| crystal | symmetry | system | method | result |
|---|---|---|---|---|
| tetragonal Nb$_2$Ni | I4/mcm | +2.4% biaxial strain parallel to (100), zero out-of-plane strain | vdW-DF3-opt2 | mean density of states in a window of roughly ±0.2 eV centred on E$_F$ 1.263 states/eV per atom |
| tetragonal CaLaSe$_2$ | P4/mmm | - | PBEsol | mean density of states in a window of roughly ±0.2 eV centred on E$_F$ 0.337 states/eV per atom; Fermi velocity averaged over the Fermi surface 6.928 10⁵ m/s; Voigt–Reuss–Hill shear modulus 35.76 GPa; Hill Young's modulus E$_H$ 90.66 GPa; elastic modulus C$_{11}$ 110.6 GPa; elastic modulus C$_{12}$ 69.28 GPa |
| 1T-tantalum diselenide | - | - | AM05+SOC | mean density of states in a window of roughly ±0.2 eV centred on E$_F$ 0.549 states/eV per atom |
| tetragonal SrRu$_2$GeAs | I4mm | - | vdW-DF3-opt1 | mean density of states in a window of roughly ±0.2 eV centred on E$_F$ 0.517 states/eV per atom |
| monoclinic Na$_6$CdSn$_2$ | C2/m | -3% isotropic strain within the (100) plane | r²SCAN | mean density of states in a window of roughly ±0.2 eV centred on E$_F$ 0.113 states/eV per atom; energy difference ΔE with respect to the unstrained lattice 7.543 meV per atom; direction-averaged in-plane stress σ$_{ip}$ (positive for tension) -1.295 GPa |
| Sr2RuGa | R3m | +0.75% biaxial strain in the (0001) plane | HSE06 | mean density of states in a window of roughly ±0.2 eV centred on E$_F$ 0.620 states/eV per atom; Fermi velocity averaged over the Fermi surface 4.942 10⁵ m/s; energy difference ΔE with respect to the unstrained lattice 1.500 meV per atom; direction-averaged in-plane stress σ$_{ip}$ (positive for tension) 0.821 GPa |
| monoclinic MgSn$_2$ | C2/c | - | PBEsol | mean density of states in a window of roughly ±0.2 eV centred on E$_F$ 0.464 states/eV per atom; intraband plasma frequency ω$_p$ (isotropic average) 7.141 eV; directionally averaged resistivity–mean free path product 10.00 10⁻¹⁶ Ω m² |
| ZrNbN2 | P4/mmm | - | r²SCAN | mean density of states in a window of roughly ±0.2 eV centred on E$_F$ 0.442 states/eV per atom; Fermi velocity averaged over the Fermi surface 8.415 10⁵ m/s |